Calculated properties

| Compound | Symmetry | Functional | Result |
|---|---|---|---|
| Mn2NiIr9 | P4/mmm | r²SCAN | unit cell volume (Z = 1) 165.4 Å³ |
| CoAlO3 | R-3 | r2SCAN+U | unit cell volume (hexagonal axes, 30 atoms) 256.2 Å³; volume per atom 8.540 Å³ |
| CuNiIO6 | P42nm | r²SCAN | unit-cell volume (18 atoms) 185.6 Å³ |
| NbRh2 | P63/mmc | GGA-PBEsol | unit cell volume (Z = 4) 181.7 Å³ |
| CoNiPt2 | Pmmm | r²SCAN | unit cell volume 53.00 Å³; number of atoms in the cell 4 |
| Ag2AuSbS3 | Cc | r2SCAN+rVV10 | cell volume V 625.2 Å³; number of formula units Z 4; volume per atom 22.33 Å³ |
| NbCoB2 | Pnma | r²SCAN | volume of the conventional unit cell 153.4 Å³; number of atoms in the cell 16; volume per atom 9.590 Å³ |
| K4BaP2Se | I4/mcm | r2SCAN+rVV10 | unit-cell volume (32 atoms) 988.2 Å³ |
| Ba2PbBr3I3 | P-62c | GGA-PBEsol | unit cell volume 612.8 Å³; number of atoms in the cell 18 |
| rock-salt VO | - | HSEsol | volume of the conventional unit cell 75.92 Å³; number of atoms in the cell 8 |
| SnGe5Se6 | P2/m | GGA-PBEsol | unit cell volume 267.4 Å³; number of formula units Z 1 |
| Na2BaSiSe4 | I-42m | r²SCAN | volume of the conventional unit cell 450.2 Å³; number of formula units Z 2; volume per atom 28.14 Å³ |